DFT results

At the HSE06 level, a H interstitial defect (Hᵢ) in NiSnZr half-Heusler shows a (+1/0) donor level above the valence band of 0.57 eV and a (+1/0) donor level below the conduction band of 0.01 eV. Experiment gives ZnTe (F-43m) a defect level above the valence band of 1.4 eV (for Cr, acceptor (-/0), substitutional on cation site). At the HSE06 level, Cr on Zn's site in ZnTe (F-43m) shows a (+1/0) donor level above the valence band of 0.11 eV, a (+1/0) donor level below the conduction band of 2.21 eV, a (0/-1) acceptor level above the valence band of 1.29 eV and a (0/-1) acceptor level below the conduction band of 1.03 eV. According to HSE06, Al on Ge's site in Ag2GeO3 (P212121) (remark: further charges may be stable) has a (0/-1) acceptor level above the valence band of 0.38 eV and a (0/-1) acceptor level below the conduction band of 0.93 eV. According to HSE06, an O vacancy (VO) in amorphous La₄₀O₆₀ (at.%) (mean over sites) (remark: this method failed its lab check; a learned potential made the glass) has a (-1/-2) double acceptor level above the valence band of 4.51 eV, a (-1/-2) double acceptor level below the conduction band of 0.24 eV, a (+1/-1) transition level above the valence band of 4.11 eV, a (+1/-1) transition level below the conduction band of 0.64 eV, a (0/-2) transition level above the valence band of 4.33 eV and a (0/-2) transition level below the conduction band of 0.42 eV. According to r²SCAN+rVV10 with HSE06 band edges, an I atom occupying a Se lattice site (ISe) in orthorhombic Ge₄Se₉ (Pca2₁, #29) (site 4a at 0.15 0.3 0.09) has a (+1/0) donor level above the valence band of 1.18 eV, a (+1/0) donor level below the conduction band of 1.10 eV, a (0/-1) acceptor level above the valence band of 1.32 eV and a (0/-1) acceptor level below the conduction band of 0.95 eV. At the DD-RSH-CAM level, a Ga-on-Zn antisite defect (GaZn) in Ga₂O₄Zn spinel (remark: further charges may be stable) shows a (+1/0) donor level above the valence band of 5.81 eV and a (+1/0) donor level below the conduction band of 0.03 eV. At the r²SCAN with HSE06 band edges level, a Na-on-Ta antisite defect (NaTa) in rhombohedral Na₂O₁₁Ta₄ (R-3c, #167) (site 6b at 0 0 0) (remark: further charges may be stable) shows a (0/-1) acceptor level above the valence band of 1.65 eV, a (0/-1) acceptor level below the conduction band of 3.36 eV, a (-1/-4) transition level above the valence band of 1.71 eV and a (-1/-4) transition level below the conduction band of 3.30 eV. According to PBE0, C on O's site next to C on O's site in monoclinic ZrO2 (P21/c) (remark: C_O–C_O(+6) may not be converged; a level of C_O–C_O may be missing) has a (+6/+4) transition level above the valence band of 2.10 eV. According to r²SCAN with HSE06 band edges, an Al-on-Cu antisite defect (AlCu) in hexagonal AgAl₂CuO₄ (P-6m2, #187) (remark: further charges may be stable) has a (+2/+1) double donor level above the valence band of 1.08 eV, a (+2/+1) double donor level below the conduction band of 1.26 eV, a (+1/0) donor level above the valence band of 1.76 eV and a (+1/0) donor level below the conduction band of 0.58 eV. At the HSE06 level, a F vacancy (VF) in triclinic C₂₂H₈F₈ (P-1, #2) (site 2i at 0.49 0.99 0.35) shows a (0/-1) acceptor level above the valence band of 1.71 eV and a (0/-1) acceptor level below the conduction band of 1.72 eV. At the HSE06 level, the Hf-N pair (HfAl–NO) in theta-Al₂O₃ (C2/m, #12) (remark: the host may rearrange around Hf_Al–N_O(+3)) shows a (+3/+2) triple donor level above the valence band of 0.07 eV and a (+3/+2) triple donor level below the conduction band of 6.50 eV. According to HSE06, interstitial Hf in monoclinic HfO2 (P21/c) (remark: further charges may be stable) has a (+1/0) donor level above the valence band of 4.84 eV and a (+1/0) donor level below the conduction band of 0.87 eV. According to r²SCAN with HSE06 band edges, Ti on Ga's site in Ga4TiO8 (C2/m) (site 4i at 0.24 0 0.64) (remark: further charges may be stable) has a (+1/0) donor level above the valence band of 3.57 eV and a (+1/0) donor level below the conduction band of 0.69 eV. At the r²SCAN with HSE06 band edges level, a Cr atom occupying a Zn lattice site (CrZn) in tetragonal CN₂Zn (I-42d, #122) shows a (-1/-2) double acceptor level above the valence band of 4.56 eV and a (-1/-2) double acceptor level below the conduction band of 0.34 eV. According to r²SCAN+rVV10 with HSE06 band edges, a H vacancy (VH) in monoclinic C₁₅H₁₃F (Cc, #9) (site 4a at 0.3 0.29 0.17) has a (0/-1) acceptor level above the valence band of 3.04 eV and a (0/-1) acceptor level below the conduction band of 1.19 eV. At the r²SCAN with HSE06 band edges level, an As vacancy (VAs) in chalcopyrite As₂CdSi shows a (+1/0) donor level above the valence band of 0.24 eV, a (+1/0) donor level below the conduction band of 1.19 eV, a (0/-1) acceptor level above the valence band of 0.48 eV and a (0/-1) acceptor level below the conduction band of 0.94 eV.